Simulation summary

| crystal | symmetry | method | remark | result |
|---|---|---|---|---|
| Rb2Mn3SnAs4 | Cm | r²SCAN+rVV10 | - | net moment m per formula unit 0.00 Bohr magnetons |
| Mg2VCr2O8 | Cmce | PBE+U | another spin order may be lower | magnetic moment 5.00 μB per formula unit |
| Co2GeSi | Pmn21 | DFT (PBEsol) | another spin order may be lower | total magnetic moment per formula unit 0.56 μB |
| Co3PtTe4 | P2/m | r²SCAN+rVV10 | another spin order may be lower | magnetic moment 3.66 μB per formula unit |
| Na7LiTe | P4/nmm | DFT (PBE) | - | net magnetic moment 0.00 μB/formula unit |
| MnSnVO6 | P21 | r²SCAN+U+rVV10 | the magnetic order is undecided | magnetic moment per formula unit 1.00 μB |
| Hf2S | P63/mmc | r²SCAN+rVV10 | - | total spin moment 0.00 μB/formula unit |
| MnNiPdAl | F-43m | DFT (r2SCAN) | - | total magnetic moment per formula unit 4.6 μB |
| CaBi2O4 | C2/c | DFT (r2SCAN) | - | magnetic moment per formula unit 0.00 μB |
| strontium copper tungstate | Fm-3m | DFT (r2SCAN) | another spin order may be lower | total magnetic moment 1.0 μB per formula unit |
| STO | R-3 | DFT (r2SCAN) | - | magnetic moment per formula unit 0.00 μB |
| Na3Ni4O8 | P1 | PBE+U | the magnetic order is undecided | magnetic moment 3.0 μB/formula unit |
| Zn2Al2S5 | P21 | hybrid DFT (HSE06) | - | magnetic moment 0.00 μB/formula unit |
| Nb4NiP | I422 | DFT (r2SCAN) | - | total magnetic moment per formula unit 0.00 μB |
| Fe2PdAlC | P4/mmm | DFT (LDA) | another spin order may be lower | net moment per formula unit 1.91 μB |
| double perovskite NaLa2RuO6 | - | DFT (r2SCAN) | - | magnetic moment 0.00 μB/formula unit |